Simulation summary

formula & symmetry & system & method & remark & result & experimental value \\
\hline
Si₂GeO₆ & C2 & - & WC & doubtful & hole effective mass (harmonic mean over directions) 3.494 mₑ & - \\
Mg2ZrSnO6 & Fm-3m & - & PBE & doubtful & hole effective mass (harmonic mean over directions) 1.609 mₑ & - \\
rock-salt AgCl & Fm-3m & at 6 GPa & GFN1-xTB (tight binding) & doubtful & hole effective mass (harmonic mean over directions) 0.837 mₑ & - \\
Na₄SiGeS₅O & Cm & - & PBEsol+D3(BJ) & - & hole effective mass (harmonic mean over directions) 1.247 mₑ & - \\
GeHfO4 & Cmmm & - & mBJ & - & hole effective mass (harmonic mean over directions) 2.071 mₑ & - \\
MgHgS2 & P-4m2 & +2% biaxial strain in the (001) plane, other dimensions held & PBE+D3 & - & hole effective mass (harmonic mean over directions) 0.377 mₑ; E(ε) − E(0) 7.519 meV per atom; average in-plane stress (tensile positive) 2.370 GPa & - \\
GeSi5N8 & Pm & +3% uniaxial strain along [010], other dimensions held & GFN1-xTB (tight binding) & - & hole effective mass (harmonic mean over directions) 1.800 mₑ; E(ε) − E(0) 11.11 meV per atom; σ (uniaxial, tension positive) 10.03 GPa & - \\
O3-LiCoO₂ & - & at 10 GPa & r2SCAN & doubtful & hole effective mass (harmonic mean over directions) 3.164 mₑ & - \\
B₂NP & P-4m2 & (001) in-plane biaxial strain of -1.5%, no out-of-plane cell relaxation & LDA & - & hole effective mass (harmonic mean over directions) 0.299 mₑ & - \\
PbSb2O6-type SrSb₂O₆ & - & - & GLLB-SC & doubtful & hole effective mass (harmonic mean over directions) 5.103 mₑ & - \\
ScGaN₂ & P3m1 & biaxial ε_∥ = -1%, (0001) plane & PBE & - & hole effective mass (harmonic mean over directions) 2.610 mₑ & - \\
Hf₂ZrGeSi₂N₈ & C2 & uniaxial strain ε = +1% along [010] & PBEsol & doubtful & hole effective mass (harmonic mean over directions) 1.428 mₑ & - \\
GaVO₄ & Pmc2₁ & - & PBE & - & hole effective mass (harmonic mean over directions) 2.644 mₑ & - \\
GaAl₂As₃ & I-4m2 & - & GLLB-SC & - & hole effective mass (harmonic mean over directions) 0.228 mₑ & - \\
sphalerite-type CdSe & - & - & WC & - & hole effective mass (harmonic mean over directions) 0.122 mₑ & CdSe (P63mc): hole mass = 0.6 m_e (density-of-states) \\
Cs₂SnBr₃Cl₃ & R3m & superlattice period 1 + 1 & PBEsol & - & hole effective mass (harmonic mean over directions) 1.065 mₑ & - \\
zinc-blende GaP & - & at 0.5 GPa & PBEsol & - & hole effective mass (harmonic mean over directions) 0.208 mₑ; shear modulus (VRH average) 53.30 GPa; VRH Young's modulus 133.0 GPa; single-crystal elastic constant C11 137.3 GPa; single-crystal elastic constant C12 63.06 GPa & GaP (F-43m) at ambient pressure: hole mass = 0.6 m_e (weighted average), shear modulus = 56.5 GPa, Young's modulus = 140 GPa; GaP (zinc blende, F-43m) at ambient pressure: C11 = 140.5 GPa (300 K), C12 = 62.03 GPa (300 K) \\
MgZnSSe & Pmm2 & biaxial ε_∥ = +1.6%, (010) plane & PBE & - & hole effective mass (harmonic mean over directions) 0.403 mₑ; E(ε) − E(0) 3.471 meV per atom; average in-plane stress (tensile positive) 1.579 GPa & - \\
GeSi₃ & P3m1 & biaxial ε_∥ = +1.6%, (0001) plane & AM05 & - & hole effective mass (harmonic mean over directions) 0.186 mₑ; E(ε) − E(0) 6.837 meV per atom; average in-plane stress (tensile positive) 3.221 GPa & - \\
GaYN₂ & Cm & - & r2SCAN & - & hole effective mass (harmonic mean over directions) 1.816 mₑ & - \\
C & Fd-3m & uniaxial strain ε = +0.8% along [001] & GLLB-SC & - & hole effective mass (harmonic mean over directions) 0.338 mₑ & unstrained C (diamond, Fd-3m): hole mass = 1.1 m_e (300 K) \\
CSi₃O₈ & P3m1 & - & PBEsol & doubtful & hole effective mass (harmonic mean over directions) 1.341 mₑ & - \\
CuAu-ordered GaAlAs₂ & P-4m2 & uniaxial strain ε = +0.8% along [001] & PBE & - & hole effective mass (harmonic mean over directions) 0.152 mₑ & - \\
antifluorite Rb₂S & - & uniaxial strain ε = +1.5% along [001] & rSCAN & doubtful & hole effective mass (harmonic mean over directions) 2.738 mₑ & - \\
Cs2AgBiCl6 double perovskite & Fm-3m & at 2 GPa & LDA & - & hole effective mass (harmonic mean over directions) 0.348 mₑ & - \\
GeSnS₂Se₂ & - & 2D form, isotropic in-plane strain of +1.2% & PBEsol & doubtful: the gap is so narrow that the bands may be inverted & hole effective mass (harmonic mean over directions) 0.358 mₑ & - \\
BN & P-6m2 & - & non-SCC DFTB+LJ (tight binding) & doubtful & hole effective mass (harmonic mean over directions) 0.948 mₑ & - \\
AlBN2 & P-4m2 & - & LDA & doubtful & hole effective mass (harmonic mean over directions) 0.924 mₑ & - \\
pyrargyrite Ag₃SbS₃ & - & - & PW91 & - & hole effective mass (harmonic mean over directions) 0.559 mₑ & - \\
Li₂CN₂ & I4/mmm & +2% [001] uniaxial strain, lateral dimensions fixed & PBEsol & - & hole effective mass (harmonic mean over directions) 1.128 mₑ; E(ε) − E(0) 1.789 meV per atom; σ (uniaxial, tension positive) 2.776 GPa & - \\
NaCl-type BaTe & - & - & WC & - & hole effective mass (harmonic mean over directions) 0.370 mₑ & - \\
Al₃PSb₂ & P3m1 & - & PBEsol & doubtful: the gap is so narrow that the bands may be inverted & hole effective mass (harmonic mean over directions) 0.205 mₑ & - \\